With DFT (r2SCAN), we obtain for NiPt2Zn3 [P4/mmm] a reflectance at a wavelength of 450 nm of 49 %, a reflectance at a wavelength of 550 nm of 56 %, a reflectance at a wavelength of 633 nm of 62 % and a reflectance at a wavelength of 650 nm of 63 %. Calculations on Mn1 O6 Sb1 Sr1 [P312] with r2SCAN+U yield a density of states at the Fermi energy of 0.51 per eV per atom. With DFT-PBEsol, we obtain for B2 Co3 Fe1 [Fmm2] a V/N of 8.5 A^3/atom. Calculations on NaBa4Sb3O12 [Im-3m] with DFT (r2SCAN) yield a maximum phonon wavenumber of 792 1/cm, a frequency of the uppermost LO branch as q → 0 of 775 1/cm, an average phonon frequency of 299 1/cm, a Debye characteristic temperature from the first moment of the phonon spectrum of 574 K, a largest phonon band gap of 70 1/cm and a phonon zero-point energy E_ZP of 55.7 meV atom⁻¹. Calculations on C5H6NO7V3 [P21] with hybrid DFT (HSE06) yield a calculated band-gap energy of 3.04 eV. Calculations on an Al1 As6 In5(10-10) slab [P31m] (6.4 Å film) with DFT-PBEsol yield a surface ionization potential of 5.20 eV. With rev-vdW-DF2, we obtain for Cl6 Cr1 Cu2 [R3] (on the lattice of Cu2MoCl6) a total magnetic moment per atom of 0.22 μB per atom. With DFT (r2SCAN), we obtain for As3 Sn3 Y10 [P-62m] a density of states at the Fermi energy of 0.57 per eV per atom. With HSE06 + SOC, we obtain for Ag5 O4 P1 Se1 [P4/nmm] a S (undoped, 900 K) of -178 μV K⁻¹. Calculations on Fe1 Ga2 Pt5 [Cmmm] with r2SCAN + SOC yield a magnetocrystalline anisotropy constant of 0.81 MJ/m³. Calculations on Cr2 Hg1 O4 [Fd-3m] with r2SCAN+U yield a number of electrons in occupied 5d states per Hg atom of 9.9, a mean energy of the filled mercury 5d states measured from the valence band edge of -5.61 eV, a number of electrons in occupied 3d states per Cr atom of 4.1, a mean energy of the filled chromium 3d states measured from the valence band edge of -2.18 eV, a number of electrons in occupied 2p states per O atom of 5.1 and a mean energy of the filled oxygen 2p states measured from the valence band edge of -3.63 eV. Calculations on AgSn2Bi3 [P4bm] with r2SCAN+rVV10 yield a mass density of 9.37 g/cc, a signed distance to the hull of all other phases (positive above) of 102 meV atom⁻¹, a cohesive energy of the solid of 2.85 eV per atom and a density of states at the Fermi level of 0.46 per eV per atom. Calculations on wurtzite CdSe [P63mc] (+1% biaxial strain in the (10-10) plane) with DFT-PBEsol yield a strain energy of 1.115 meV atom⁻¹ and a direction-averaged in-plane stress σ_ip (positive for tension) of 0.698 GPa. With PBEsol + SOC, we obtain for Li2PtIn [F-43m] a dimensionless electron–phonon coupling (EPC) strength λ of 0.39, a share of the total EPC constant due to the three lowest-frequency phonon branches of 62 %, a critical temperature for superconductivity of 0.13 K, a superconducting critical temperature T_c (anisotropic calculation) of 0.15 K, a superconducting transition temperature from the McMillan formula of 0.18 K and a Tc (Allen-Dynes) of 0.18 K. Calculations on YBiTe [P4/nmm] with r2SCAN+rVV10 yield a nearest-neighbour Bi–Bi distance of 3.08 Å and a first-neighbor distance r(Y–Te) of 3.17 Å. With r2SCAN+D4, we obtain for Ge4 S1 Se3 [P-1] a V/N of 23.3 A^3/atom.